| Crystal | Space group | System | Functional | Remark | Result |
|---|---|---|---|---|---|
| CsKPo4 | P4/mmm, No. 123 | - | r²SCAN+rVV10 | - | E_f -0.6 eV atom⁻¹ |
| C4H12F6N10Si | P-1, No. 2 | - | r²SCAN+rVV10 | - | average partial charge on silicon by Bader partitioning 3.41 e; average partial charge on carbon by Bader partitioning 1.74 e; average partial charge on nitrogen by Bader partitioning -1.14 e; average partial charge on hydrogen by Bader partitioning 0.52 e; average partial charge on fluorine by Bader partitioning -0.87 e |
| Sc2CuSi3 | Fmmm, No. 69 | - | r2SCAN | - | elastic constant C44 83.6 GPa; elastic constant C55 68.0 GPa; elastic constant C66 67.3 GPa |
| Hf7Ge15O40(BO4)(AsO4) | P1 | no spin | r2SCAN | - | crystal density 5.38 g cm⁻³; cohesive energy 5.73 eV atom⁻¹ |
| Li2PuSbS4 | P2/m, No. 10 | 121Sb Mössbauer parameters | r2SCAN | - | chemical isomer shift of antimony with respect to InSb -9.01 mm/s; Sb Mössbauer quadrupole coupling constant e²qQ -0.92 mm/s; electric field gradient (EFG) V_zz at antimony nuclei 2.09 ×10²¹ V/m² |
| CuSn2 | Fm-3m, No. 225 | using the IrSn2 cell parameters | HSE06 | doubtful | density of states N(E) averaged over approximately E_F ± 0.2 eV 0.426 states/eV per atom; Fermi-surface average of v_F 11.97 10⁵ m/s |
| monoclinic MgWO4(010)/SiO2(100) (P4_12_12) interface | - | - | r²SCAN+rVV10 | - | shortest interatomic distance across the interface 1.69 Å |
| ZrO2 | Pnma, No. 62 | at T = 300 K | r2SCAN | - | lattice thermal conductivity along the a axis within a single 100 nm grain 6.8 W m-1 K-1; intragranular κ_lat along the b axis (grain size 100 nm) 9.2 W m-1 K-1; c-axis lattice thermal conductivity of a single 100 nm grain 7.4 W m-1 K-1 |
| Ru2AlSi | P4/mmm | - | r2SCAN | - | Al quadrupolar coupling constant C_Q (absolute value) 3.29 MHz; maximum aluminum nuclear quadrupole resonance (NQR) frequency 0.986 MHz; electric field gradient (EFG) V_zz at silicon nuclei 1.12 ×10²¹ V/m²; quadrupole asymmetry parameter for silicon 0.00 |
| Y2Ti2O5Se2 | I4/mmm | at 600 K | r2SCAN | - | phonon thermal conductivity 3.0 W m-1 K-1; lattice thermal conductivity κ_l in the absence of isotopic disorder 3.1 W m-1 K-1; lattice contribution to the thermal conductivity with 100 nm grains 2.7 W m-1 K-1; thermal diffusivity due to phonons 1.2 mm²/s; C_V per unit volume 2.48 MJ/(m³ K); anharmonic linewidth/frequency (heat-capacity-weighted, %) 7.6 |
| Ba8Rh2F | C2/m, No. 12 | - | r²SCAN+rVV10 | - | mean Bader basin volume V_Bader of Ba 49.2 Å³; mean Bader basin volume V_Bader of Rh 41.8 Å³; mean Bader basin volume V_Bader of F 17.8 Å³ |
| YGeTeO6 | P312, No. 149 | - | SOGGA11 | - | volume 13 Å3/atom |
| (110) PbZrO3 surface | P2_1/c, No. 14 | slab thickness = 8.7 Å | HSE06 | - | surface energy γ 0.8 J m-2 |
| (001) Pb2HfF8 surface | C2/m, No. 12 | - | r²SCAN+rVV10 | - | E_vac − E_VBM 7.0 eV |
| Cs3AsO3S | P21/m | - | r²SCAN+rVV10 | - | elastic constant C46 0.1 GPa |
| Ni2P | Pnma, No. 62 | - | r2SCAN | - | Drude plasma energy ħΩ_p 3.98 eV; rms Fermi velocity ⟨v_F²⟩^(1/2) 3.14 ×10⁵ m/s; resistivity–mean free path product (ρλ) 11.0 ×10⁻¹⁶ Ω m²; minimum plasma energy ħω_p 3.63 eV; maximum plasma frequency 4.36 eV; ρλ product along the best axis 8.91 ×10⁻¹⁶ Ω m² |
| gamma-BiB3O6 | P2_1/c, No. 14 | chlorine atom occupying an oxygen lattice site (Cl_O), 4e (0.23, 0.58, 0.94), under optimal growth conditions for forming this defect | r²SCAN with HSE06 band edges | further charges may be stable | defect formation energy of the +1 charge state for E_F at the valence band edge -0.76 eV; defect formation energy of the 0 charge state for E_F at the valence band edge 3.12 eV |
| CrZrNbO6 | P4_2nm, No. 102 | - | r²SCAN+U | - | modulus of rigidity (G) 103 GPa; Young's modulus E 266 GPa; Poisson's ratio ν 0.30; crystal density 5.31 g cm⁻³; bulk modulus 216 GPa; A_U 1.6 |
| Tutton salt Rb2Mn(SeO4)2·6H2O | - | - | r²SCAN+U | - | energy separation to the next valence band of the same spin 0.00 eV; energy distance to the opposite-spin VBM 1.86 eV |
| Ca4Cu2Zn3 | C2/m, No. 12 | - | r2SCAN | metallic, and in good metals electrons carry most of the heat | bulk-to-shear modulus ratio 2.09; longitudinal elastic wave velocity (v_l) 4.05 km s⁻¹; shear-wave speed c_s 2.19 km s⁻¹; average sound velocity 2.44 km s⁻¹; θ_D 254 K; minimum lattice thermal conductivity 0.57 W m-1 K-1 |
| Mn2Pd5As | Pbam, No. 55 | - | r2SCAN | - | As quadrupolar coupling constant C_Q (absolute value) 36.6 MHz; maximum arsenic nuclear quadrupole resonance (NQR) frequency 18.3 MHz |
| K2SrGaBr5 | Cmc2_1, No. 36 | - | r²SCAN+rVV10 | - | Ga quadrupolar coupling constant C_Q (absolute value) 15.5 MHz; maximum gallium nuclear quadrupole resonance (NQR) frequency 7.83 MHz |
| Cu2HgSiSe4 | I-42m | - | PBEsol+D3(BJ) | - | lowest optical phonon frequency at Γ (imaginary shown as negative) 28.42 1/cm |
| Xe | P6_3/mmc, No. 194 | - | r²SCAN+D3(BJ) | doubtful: two programs disagree under rVV10 | volume 61 Å3/atom |
| MgInGaS4 | Imma, No. 74 | - | r2SCAN | - | E_f -1.0 eV atom⁻¹ |
| BiNbO5 | P2, No. 3 | - | r²SCAN+rVV10 | - | E_f -2.0 eV atom⁻¹ |
| YSc2Te4 | Cmcm | - | r²SCAN+rVV10 | - | N(E_F) 0.54 per eV per atom |
| Ag2HgGeS4 | I-4, No. 82 | - | MS1 | - | volume 23 Å3/atom |
| MgTiNi14 | P4/mmm, No. 123 | - | r2SCAN | - | magnetic moment at the Ti site -0.22 μ_B |
| TaRh | Pmma | on the lattice of MoRh | PET-OMAD-S (machine-learned potential) | - | lowest optical phonon frequency at Γ (imaginary shown as negative) 35.00 1/cm |
| Ba2PbF8 | Cm, No. 8 | - | r2SCAN | - | band-gap shift per unit pressure -16.0 meV/GPa; theoretical volume deformation potential of the band gap a_V 0.59 eV; theoretical volume deformation potential of the minimum direct band gap -0.19 eV; bulk modulus 36.8 GPa |
| Tm4Mn4Sn7 | I4/mmm, No. 139 | - | r2SCAN | - | net magnetisation without the 4f contribution 0.00 μB per formula unit |